First-principles data

tetragonal YB4(001) covered by fcc Al(100) was studied in r2SCAN+rVV10, where its work of separation equals 2.52 J/m², its minimum distance across the interface d_min equals 2.25 Å and its contact potential difference equals 0.999 eV.
rhombohedral Ti8C5(0001) covered by cubic TbHg(111) was studied in r2SCAN+rVV10, where its work of separation equals 2.99 J/m², its minimum distance across the interface d_min equals 2.35 Å and its contact potential difference equals -2.11 eV.
rhombohedral CdCN2(01-12) covered by tetragonal MoO2(001) was studied in r2SCAN+rVV10 (remark: this method failed a lab check: work of separation), where its work of separation equals 1.08 J/m².
Within r2SCAN+rVV10, F-43m AlSb(110) on I41/amd ZrSiO4(100) is found to have a work of separation of 1.08 J/m², a minimum distance across the interface d_min of 1.83 Å and a dipole-induced potential shift at the interface of 0.667 eV.
Within r2SCAN+rVV10, monoclinic Gd3BiO3(001) covered by hexagonal MoSe2(0001) is found to have a work of separation of 0.71 J/m², a minimum distance across the interface d_min of 2.95 Å and a dipole-induced potential shift at the interface of 2.18 eV.
orthorhombic ThS2(100) covered by pyrite-type RuTe2(110) was studied in r2SCAN+rVV10, where its work of separation equals 0.93 J/m², its minimum distance across the interface d_min equals 2.37 Å and its dipole-induced potential shift at the interface equals -0.92 eV.
hexagonal Zr(10-11) covered by cubic TaN(100) was studied in r2SCAN+rVV10, where its work of separation equals 3.84 J/m², its minimum distance across the interface d_min equals 2.21 Å and its contact potential difference equals -0.81 eV.
Within r2SCAN+rVV10, spinel ZnAl2S4(111) covered by orthorhombic MoO3(100) is found to have a work of separation of 0.60 J/m², a minimum distance across the interface d_min of 1.82 Å and a dipole-induced potential shift at the interface of 0.56 eV.
P63/mmc Zr(0001) on P63/mmc MnAs(10-11) was studied in r2SCAN+rVV10, where its work of separation equals 3.30 J/m², its minimum distance across the interface d_min equals 2.58 Å and its contact potential difference equals -0.51 eV.
Within r2SCAN+rVV10, cubic PbTe(110) covered by cubic InSb(110), coincidence cell 2 is found to have a work of separation of 0.797 J/m², a minimum distance across the interface d_min of 2.91 Å and a dipole-induced potential shift at the interface of 0.210 eV.
Within r2SCAN+rVV10, trigonal SrMg2As2(0001) covered by cubic AlAs(110) is found to have a work of separation of 0.77 J/m², a minimum distance across the interface d_min of 2.50 Å and a dipole-induced potential shift at the interface of 1.46 eV.
Within r2SCAN+rVV10, cubic PbS(100) covered by tetragonal Cu2HgSiTe4(001) is found to have a work of separation of 0.593 J/m², a minimum distance across the interface d_min of 2.27 Å and a dipole-induced potential shift at the interface of 0.657 eV.
Within r2SCAN+rVV10, Ccce AuSn4(110) on F-43m ZnSe(110) (remark: this method failed a lab check: work of separation) is found to have a work of separation of 0.44 J/m².
Within r2SCAN+rVV10, TiO2(110) (P42/mnm) covered by hexagonal La(0001) (remark: this method failed a lab check: work of separation) is found to have a work of separation of 2.91 J/m².
hexagonal AuSn(10-11) covered by cubic RuAl(100) was studied in r2SCAN+rVV10, where its work of separation equals 3.95 J/m², its minimum distance across the interface d_min equals 2.61 Å and its contact potential difference equals 0.25 eV.
P-3m1 MgBe2N2(0001) on P63mc ZnO(11-20) was studied in r2SCAN+rVV10, where its work of separation equals 1.72 J/m², its minimum distance across the interface d_min equals 1.65 Å and its dipole-induced potential shift at the interface equals -0.428 eV.
cubic CeO2(111) covered by cubic ScPt(110) was studied in r2SCAN+rVV10 (remark: this method failed a lab check: work of separation), where its work of separation equals 2.15 J/m².
cubic RbCaF3(100) covered by tetragonal Ni3P(100) was studied in r2SCAN+rVV10 (remark: this method failed a lab check: work of separation), where its work of separation equals 0.78 J/m².
Within r2SCAN+rVV10, rhombohedral PdCoO2(01-15) covered by TiSi2(010) (Fddd) is found to have a work of separation of 3.36 J/m², a minimum distance across the interface d_min of 1.70 Å and a contact potential difference of 0.273 eV.
Within r2SCAN+rVV10, orthorhombic Gd3GaO6(110) covered by tetragonal ZrO2(100) is found to have a work of separation of 1.98 J/m², a minimum distance across the interface d_min of 2.11 Å and a dipole-induced potential shift at the interface of 0.881 eV.
Within r2SCAN+rVV10, tetragonal Cr5B3(112) covered by hexagonal La(0001) is found to have a work of separation of 3.64 J/m², a minimum distance across the interface d_min of 2.61 Å and a contact potential difference of -1.63 eV.
hexagonal MoSe2(0001) covered by hexagonal CuScO2(10-10) was studied in r2SCAN+rVV10, where its work of separation equals 0.410 J/m², its minimum distance across the interface d_min equals 2.71 Å and its dipole-induced potential shift at the interface equals -0.0656 eV.
rhombohedral Al2O3(01-12) covered by orthorhombic OsP2(010) was studied in r2SCAN+rVV10, where its work of separation equals 0.829 J/m², its minimum distance across the interface d_min equals 1.60 Å and its dipole-induced potential shift at the interface equals 0.907 eV.
hexagonal WC(10-10) covered by tetragonal Co2B(101) was studied in r2SCAN+rVV10, where its work of separation equals 4.77 J/m², its minimum distance across the interface d_min equals 1.63 Å and its contact potential difference equals -0.937 eV.